DFT results

SevenNet-0 (machine-learned potential) run on Ga5NiTaTi in P4/mmm finished: unit cell volume = 125.2 Å³, number of atoms in the cell = 8
GGA-PBEsol run on In2BAs3 in P3m1 finished: unit cell volume (Z = 1) = 139.3 Å³